Simulation summary

compound & symmetry & system & theory & result \\
\hline
Ca2RhPtSn4 & Amm2 & - & r²SCAN & energy above hull 0.0 meV/atom; cohesive energy 4.28 eV/atom; states at Fermi level 0.36 per eV per atom; unenhanced Sommerfeld coefficient 6.80 mJ/(mol K²); density 7.83 g/cm³; formation energy with spin-orbit coupling -0.728 eV/atom \\
KNa2LiBe2F8 & P-3 & element: Na & a learned potential, harmonic, on a structure that the potential relaxed and DFT didn't & ratio of the lowest phonon gap's upper edge to its lower (1 if there is no gap) by a learned potential 1.06; zero-point energy by a learned potential 62.2 meV per atom; vibrational entropy at 298 K by a learned potential 321 J/(mol K); mean frequency of Na's vibrations by a learned potential 182 cm⁻¹; root-mean-square displacement of Na along one axis at 298 K by a learned potential 0.134 Å \\